With MACE-MPA-0+D3(BJ) (machine-learned potential), we obtain for carbon diselenide (CSe$_{2}$) [P4$_{2}$/mnm] a cell volume (Z = 2) of 171.4 Å³.

Calculations on Ca$_{2}$BiBr [I4$_{1}$/amd] with r2SCAN+rVV10 yield a cell volume of 506.7 Å³ and a number of atoms in the cell of 16.

With r²SCAN, we obtain for YSeO$_{3}$F [P2$_{1}$/m] a cell volume of 200.9 Å³ and a number of formula units Z of 2.

Calculations on CsNbCl6 [F-43m] with LDA yield a cell volume (Z = 4) of 882.5 Å³ and a volume per atom of 27.58 Å³.